| Formula | Space group | Functional | Result |
|---|---|---|---|
| Ti3VC4 (titanium vanadium carbide) | #221 | DFT-r2SCAN | volume of the conventional unit cell 78.32 Å³; number of atoms in the cell 8; volume per atom 9.790 Å³ |
| In4Pd6SnPb | C2/m | DFT-PBEsol | volume of the conventional unit cell 426.7 Å³; number of atoms in the cell 24; volume per atom 17.78 Å³ |
| AgAl7 | Fm-3m | DFT-r2SCAN | volume of the conventional unit cell 514.3 Å³; number of atoms in the cell 32 |
| Cd2HgZnTe4 (cadmium mercury zinc telluride) | #38 | Stillinger-Weber (force field) | volume of the conventional unit cell 518.8 Å³; number of formula units Z 2 |
| C6F4I2 | P21/c | r2SCAN+D3(BJ)-ATM | volume of the conventional unit cell 426.0 Å³; number of formula units Z 2 |
| YbNi4P2 | P42/mnm | DFT-r2SCAN | volume of the conventional unit cell 175.4 Å³; number of atoms in the cell 14 |
| RbSrPS4 | #4 | DFT-PBE | volume of the conventional unit cell (Z = 2) 405.0 Å³ |
| GaGe (gallium germanide) | #36 | DFT (LDA) | volume of the conventional unit cell 164.0 Å³; number of atoms in the cell 8; volume per atom 20.49 Å³ |
| Nb4Ir4Ga2BiSb | #82 | DFT-r2SCAN | volume of the conventional unit cell 462.0 Å³; number of formula units Z 2 |
| Li3Cr2O5 (lithium chromium oxide) | #1 | r2SCAN+U | volume of the conventional unit cell (Z = 2) 170.8 Å³ |
| Mg2Zn3O5 | I4/mmm | DFT-PBEsol | volume of the conventional unit cell 191.5 Å³; number of formula units Z 2; volume per atom 9.575 Å³ |
| Fe3HgC | Pm-3m | DFT-PBE | volume of the conventional unit cell (5 atoms) 60.59 Å³ |